Formula, Symmetry, Functional, Photon energy hν at the 10 per micron onset of direct absorption [eV], "Linear absorption coefficient (direct transitions, 589 nm) [per μm]", Ideal solar cell efficiency for a 0.5 μm thick absorber with direct absorption only [%]
spinel ZnFe2O4, Fd-3m, r2SCAN+U shifted to the HSE06 gap, 3.57, 0.00, 3.3